Within DFT (PBEsol), LiScNiSi [F-43m] is found to have an elastic constant C44 of 96.59 GPa, a Poisson's ratio (Hill average) of 0.222, a longitudinal speed of sound in a polycrystal of 7.176 km/s, a transverse speed of sound in a polycrystal of 4.289 km/s and an elastic Debye temperature of 601.8 K.
Within PET-OMat-S (machine-learned potential), WPt2Ni [I-4m2] is found to have an elastic constant C44 of 124.5 GPa, a Poisson's ratio (Hill average) of 0.343, a longitudinal speed of sound in a polycrystal of 4.582 km/s, a transverse speed of sound in a polycrystal of 2.241 km/s and an elastic Debye temperature of 307.8 K.
TiAl$_{2}$Si [I-4m2] was studied in MACE-MPA-0 (machine-learned potential), where its elastic constant C44 equals 92.36 GPa, its Poisson's ratio (Hill average) equals 0.210, its longitudinal speed of sound in a polycrystal equals 7.972 km/s, its transverse speed of sound in a polycrystal equals 4.829 km/s and its elastic Debye temperature equals 646.8 K.
Within SevenNet-l3i5 (machine-learned potential), ScHfNi4Al2 [P-6m2] is found to have an elastic constant C44 of 46.76 GPa, a Poisson's ratio (Hill average) of 0.352, a longitudinal speed of sound in a polycrystal of 5.425 km/s, a transverse speed of sound in a polycrystal of 2.592 km/s and an elastic Debye temperature of 355.6 K.